trigonal Cu₃Ge₂Sc₃Si [P31m], Au_Cu, 1-in-9 replacement / HSE / energy of substitution: -0.22 eV
hexagonal MgSnZr₆ [P6̄m2], Ta_Zr (site 1 of 2), 1-in-18 replacement / vdW-DF-C09 (remark: doubtful: it includes the strain energy of another functional's geometry) / energy of substitution: 0.68 eV
cubic Au [Im3̄m], Be_Au, 1-in-32 replacement / HSE / energy of substitution: 0.28 eV
tetragonal AgGa₄Y₂Zn₃ [P4̄m2], In_Zn (4-fold site), 1-in-12 replacement / GGA-PBEsol / energy of substitution: 0.05 eV
orthorhombic Ag₂MgSe₄Te [Imma], In_Mg, 1-in-4 replacement / SevenNet-l3i5 (machine-learned potential) / energy of substitution: 1.09 eV
orthorhombic AlBInP₃ [Pmn2₁], Si_In, 1-in-4 replacement / AM05 (remark: doubtful: it includes the strain energy of another functional's geometry) / energy of substitution: 0.26 eV
trigonal MoSe₄Ta₂Te₂ [P3m1], Cl_Te (site 2 of 2), 1-in-8 replacement / optB86b-vdW (remark: doubtful: it includes the strain energy of another functional's geometry) / energy of substitution: -0.73 eV
Zr3Au2Al [Fd-3m], Sc substituting for Zr, 1 in 12 / LDA (remark: doubtful: it includes the strain energy of another functional's geometry) / energy of substitution: -0.38 eV
BaP10 [Cmc21], Pb substituting for P (site 6 of 8), 1 in 60 / PET-OMat-S (machine-learned potential) / energy of substitution: 1.24 eV
Sr3Rh2Zn [R-3c], Ca substituting for Sr, 1 in 12 / GGA-PBEsol / energy of substitution: -0.07 eV
cubic Pt₃Yb [Pm3̄m], Ir_Pt, 1-in-24 replacement / MS1 (remark: doubtful: it includes the strain energy of another functional's geometry) / energy of substitution: 1.08 eV
rock-salt SnTe, Ti_Sn, 1-in-16 replacement / SevenNet-l3i5 (machine-learned potential) / energy of substitution: -0.17 eV
tetragonal AgIn₄Zr₅ [P4/mmm], Hg_In (site 1 of 2), 1-in-16 replacement / SOGGA11 (remark: doubtful: it includes the strain energy of another functional's geometry) / energy of substitution: 0.01 eV
cubic Mg₈SiSn₃ [Pm3̄m], Bi_Sn, 1-in-6 replacement / r²SCAN (remark: doubtful) / energy of substitution: 0.19 eV
Sn5Ge7 [P3], Mn substituting for Sn (next to 1 Ge and 3 Sn), 1 in 15 / HSE / energy of substitution: 1.23 eV
rhombohedral AgAl₄Co₂ [R3m], Pt_Co (3-fold site), 1-in-8 replacement / GGA-PBEsol / energy of substitution: -1.42 eV